Computed values

AgF4H2 in Fddd, #70 was studied in r2SCAN+rVV10, where its energy above hull (E_hull) equals 51 meV per atom, its cohesive energy (E_coh) equals 3.11 eV per atom and its density ρ equals 4.10 g cm⁻³.
Within HISS, Co4IrTa in F-43m, #216 (-0.75% biaxial strain in the (001) plane) is found to have a calculated band gap of 0.00 eV.
WSi2N4 on MoTeS was studied in r2SCAN+rVV10, where its binding energy E_b equals 19.7 meV Å⁻², its interlayer spacing equals 3.30 Å and its interface dipole (ID) equals -0.124 eV.
Within DFT (r2SCAN), NdRuGe in P4/nmm is found to have an unscreened Drude ħω_p of 3.18 eV, a minimum unscreened plasma energy over polarizations of 3.06 eV, a ħω of the lowest plasmon of 14.88 eV, a percentage of solar radiation absorbed by an opaque slab of 50 %, a light transmittance τ_v of a 10 nm layer of 24 % and a width of the hyperbolic region of 0.00 eV.
Within DFT-PBEsol, the (100) surface of Nb7Mo in I4/mmm (4.6 Å film) is found to have a surface energy per unit area of 2.46 J m-2.
Within DFT-PBEsol, Al2As2GaInSb2 in P2, #3 (1 + 1 superlattice) is found to have a density of states N(E) averaged over approximately E_F ± 0.4 eV of 0.362 states/eV per atom.
Within DFT (r2SCAN), Ag2InRhSc4 in R-3m, #166 is found to have a Sc 3d orbital occupancy per atom of 1.8, a barycentre of the filled part of the Sc 3d band referenced to the Fermi energy of -1.94 eV, a Rh 4d orbital occupancy per atom of 8.4, a barycentre of the filled part of the Rh 4d band referenced to the Fermi energy of -2.74 eV, an Ag 4d orbital occupancy per atom of 9.7 and a barycentre of the filled part of the Ag 4d band referenced to the Fermi energy of -5.47 eV.
Ga2N in R-3m, #166 was studied in DFT (r2SCAN), where its volume equals 12.4 Å3/atom.